We ran r2SCAN+SOC on hole carriers in lanthanum arsenate [I4₁/a, no. 88] (remark: The holes are so heavy that they may hop rather than move in bands, which the calculation assumes) and found that its peak relaxation-time-normalized power factor at 300 K is 21 ×10¹⁰ W/(m K² s), its peak relaxation-time-normalized power factor at 600 K is 28 ×10¹⁰ W/(m K² s) and its peak relaxation-time-normalized power factor at 900 K is 29 ×10¹⁰ W/(m K² s).
We ran r2SCAN on YMoN₃ (010) [C2/c, no. 15] and found that its E_surf is 1.14 J/m².
We ran r2SCAN+SOC on holes in BiGeF5 [P1] (remark: The holes are so heavy that they may hop rather than move in bands, which the calculation assumes) and found that its peak relaxation-time-normalized power factor at 300 K is 8.6 ×10¹⁰ W/(m K² s), its peak relaxation-time-normalized power factor at 600 K is 11 ×10¹⁰ W/(m K² s) and its peak relaxation-time-normalized power factor at 900 K is 11 ×10¹⁰ W/(m K² s).
We ran r2SCAN on YIrCuGe₂ [I4̄m2, no. 119] and found that its average interband ε₂ between 800 and 2500 nm is 34.
When K₃Ca₂TaO₆ [C2/m, no. 12] is calculated with r2SCAN shifted to the HSE06 gap, the static refractive index n(0) is 1.81, the ion-clamped dielectric constant is 3.28, the optical constant n at 589 nm is 1.84, the static electronic birefringence is 0.037, the double refraction for 589 nm light is 0.039 and the ν_d is 40.
When Co2ZnB [C2/m] is calculated with r2SCAN, the magnetic moment is 0.00 μB/atom.
We ran r2SCAN on Gd₃In₅O₁₂ [Ia3̄d, no. 230] and found that its absolute difference between majority- and minority-spin VBM energies is 0.11 eV and its energy separation between the spin-up and spin-down conduction band minima is 0.09 eV.
We ran r2SCAN with HSE06 band edges on MgY on a silicon(111) substrate (remark: this method failed its lab check) and found that its p-type Schottky barrier is 0.83 eV.
We ran r2SCAN on MgZn11Ga [C2/m] and found that its reflectance at a wavelength of 450 nm is 83 %, its reflectance at a wavelength of 550 nm is 83 %, its reflectance at a wavelength of 633 nm is 82 % and its reflectance at a wavelength of 650 nm is 82 %.
When Yb₄As₂O [I4/mmm, no. 139] is calculated with PBEsol, the volume per atom is 21.0 Å^3/atom.
When amorphous Al₂O₃-Ta₂O₅-HfO₂ (molar ratio 32:28:40) is calculated with r2SCAN (remark: a learned potential made the glass), the static dielectric constant ε_0 is 13.710.
We ran r2SCAN on HfNb₅ [Cmmm, no. 65] and found that its resistivity × MFP, worst axis is 8.45 ×10⁻¹⁶ Ω m².
When K₂Pd₂US₄ [C2/m, no. 12] is calculated with r2SCAN, the magnitude of m_s(U) with SOC is 1.21 Bohr magnetons.
We ran r2SCAN on Ra3SrSn2O6 [P-3m1] and found that its calculated minimum direct band gap is 2.55 eV and its calculated energy gap including spin-orbit interaction is 2.24 eV.
We ran r2SCAN on MgZn₂SeTe₂ [P3m1, no. 156] and found that its volume per atom is 28.0 Å^3/atom.
When Sr₅Mg₁₈Si₁₃ [P6̄2m, no. 189] is calculated with r2SCAN (remark: metallic, and in good metals electrons carry most of the heat), the B/G is 1.32, the longitudinal sound velocity is 6.53 km/s, the shear-wave speed c_s is 4.01 km/s, the Debye sound velocity v_D is 4.42 km/s, the Debye characteristic temperature is 471 K and the minimum lattice thermal conductivity is 1.0 W m-1 K-1.